First-principles data

Task: estimate the PBE+U result for CsMnVO4 (R-3m, no. 166).
Answer: conventional cell volume (hexagonal axes) 874.9 Å³ and number of atoms in the cell 42

Q: What does r2SCAN+rVV10 give for Sr4InSnN2 (Amm2, no. 38)?
A: The conventional cell volume is 404.8 Å³, the number of atoms in the cell is 16 and the volume per atom is 25.30 Å³.